DFT results

We ran r²SCAN + spin-orbit coupling on tetragonal lanthanum diselenide (P4/nmm) (remark: The undoped crystal's own electrons and holes change the coefficient by 10 μV/K or more up to 10²⁰ per cm³ at 300 K, up to 10²¹ at 600 K and up to 10²¹ at 900 K, and the second set's often at heavier doping and lower temperature too. Those values hang on the overlap, and on giving electrons and holes the same relaxation time. r2SCAN can close a real gap) and found that its undoped thermopower at 600 K with ∇T along a is 2 μV/K.
When Fd-3m ZrW2(111) on P63/mmc BN(0001) is calculated with r²SCAN+rVV10 with HSE06 band edges (remark: this method failed a lab check: a barrier's change between two metals on one substrate), the Schottky barrier to the conduction band is 2.04 eV and the Schottky barrier to the valence band is 3.48 eV.
When tetragonal Y2RePt3Si4 (P-4m2) is calculated with LDA+SOC, the mean density of states in a window of roughly ±0.2 eV centred on EF is 0.383 states/eV per atom.
We ran r2SCAN on monoclinic Ca3MgCu (P21/m) and found that its ρλ along the worst axis is 24.3 ×10⁻¹⁶ Ω m².
When monoclinic Cs2Fe(CO3)2 (C2/m) is calculated with r²SCAN+U, the CBM effective mass is 7.50 m0.
We ran HSE06 + spin-orbit coupling on holes in AlN (R3m) and found that its Seebeck coefficient (1e+18 cm⁻³ doping, 900 K) is 822 μV/K, its Seebeck coefficient (1e+19 cm⁻³ doping, 900 K) is 624 μV/K, its Seebeck coefficient (1e+20 cm⁻³ doping, 900 K) is 427 μV/K and its Seebeck coefficient (1e+21 cm⁻³ doping, 900 K) is 239 μV/K.
We ran r²SCAN+rVV10 on monoclinic silicon monotelluride (Cm) (remark: elastically unstable) and found that its stiffness matrix element C46 is 0.0 GPa.
We ran r²SCAN with the coupling to phonons on hexagonal Sc6BeTe2 (P-62m) and found that its r2SCAN Sommerfeld coefficient is 24.17 mJ/(mol K²).
When orthorhombic UFeSi (Pnma) is calculated with r2SCAN, the modulus of rigidity (G) is 53 GPa.
We ran r2SCAN on hexagonal Au2Ga2Al (P63/mmc) and found that its minimum Au–Ga interatomic distance is 2.59 Å and its minimum Au–Al interatomic distance is 2.72 Å.
When tetragonal Sc2HfCdC (P4/mmm) is calculated with PET-OMAD-S (machine-learned potential) (remark: without LO-TO splitting), the highest phonon wavenumber at q = 0 (without LO–TO splitting) is 480 cm-1.
When BeCu/Ge(111) is calculated with r2SCAN, the interface energy E_int is 1.17 J/m^2.